According to r²SCAN+rVV10, WTeSe (space group P63mc) (remark: with spin-orbit coupling) has an energy relative to competing phases of 51 meV atom⁻¹.
At the r²SCAN+U level, Ni16VSi7O32 (space group P-43m) shows an energy relative to competing phases of 3 meV atom⁻¹.